According to r2SCAN, the vanadium rhenium oxide V6ReO12 in R-3, no. 148 (remark: another spin order may be lower) has a magnetic moment per formula unit of 1.01 μB.
According to r2SCAN, CoTi2WN5 in Pmn21 has a total spin moment of 0.00 μB/formula unit.
According to r²SCAN+rVV10, AgSnP2Se6 in C2 has a total spin moment of 0.00 μB per formula unit.
According to PBEsol, Ni2MnFe intermetallic in Pmm2, no. 25 (remark: another spin order may be lower) has a net moment of 5.05 μB/formula unit.
At the r2SCAN level, Ti3Fe5Co4Al4 intermetallic in P-43m, no. 215 shows a total spin moment of 4.05 μB per formula unit.
According to r2SCAN, Sn5SiO3 in P21 has a magnetic moment of 0.00 μB per formula unit.
At the r2SCAN level, the yttrium germanide YGe3 in Cmcm, no. 63 shows a magnetic moment of 0.00 μB/formula unit.
At the r2SCAN level, manganese disulphide in Fd-3m, no. 227 shows a net moment of 3.00 μB/formula unit.
According to r2SCAN, PbCl2-type zirconium diantimonide has a net magnetic moment of 0.00 μB per formula unit.
At the r2SCAN level, D019 Co3Pt in P63/mmc, no. 194 shows a total spin moment of 6.03 μB per formula unit.
According to r2SCAN, the cobalt iron tin silicide Co8Fe4SnSi3 in Pm-3m, no. 221 (remark: another spin order may be lower) has a magnetic moment of 23.99 μB/formula unit.
At the rev-vdW-DF2 level, CsCu2S2 in Pnnm shows a total magnetic moment per formula unit of 0.00 μ_B.
At the r²SCAN+rVV10 level, Li7N2Br in Amm2, no. 38 shows a magnetic moment of 0.00 μB/formula unit.
At the HSE06 level, the iron cobalt silicide Fe3Co4Si in I4/mmm, no. 139 shows a net moment of 16.0 μB/formula unit.
At the LDA level, Ge2Mn2O5 in P-3m1, no. 164 (remark: another spin order may be lower) shows a net moment of 5.68 μB/formula unit.
At the r2SCAN level, the cerium zirconium oxide Ce3ZrO8 in P4/mmm, no. 123 shows a magnetic moment per formula unit of 0.00 μB.
According to r²SCAN+U, the potassium gold chromium fluoride KAu2CrF6 in P-31m, no. 162 has a total magnetic moment of 0.00 μB per formula unit.
According to r²SCAN+U, Cu3CdFeGaTa2O12 in P-1, no. 2 (remark: the magnetic order is undecided) has a magnetic moment of 2.0 μB per formula unit.
At the r2SCAN level, PbFCl-type zirconium oxide sulfide shows a magnetic moment of 0.00 μB/formula unit.
At the r2SCAN level, the barium gold tin sulfide BaAu2SnS4 in C2221, no. 20 shows a magnetic moment of 0.00 μB/formula unit.
At the r2SCAN level, Fe2Ga2TiN5 in P1 shows a magnetic moment of 0.00 μB per formula unit.
According to revPBE, manganese gallium nitride in Pm-3m, no. 221 has a total spin moment of 3.33 μB per formula unit.
At the PBEsol level, CoRu3Ag6Cu6 in Pm (remark: another spin order may be lower) shows a magnetic moment of 1.96 μB per formula unit.
At the vdW-DF-cx level, C15 Laves phase CeIr2 shows a total magnetic moment of 0.00 μB/formula unit.